Calculated properties

According to r2SCAN meta-GGA, the (201) surface plane of terbium cadmium germanide (Tb<sub>2</sub>CdGe<sub>2</sub>) (space group P4/mbm) has a vacuum work function of 3.79 eV.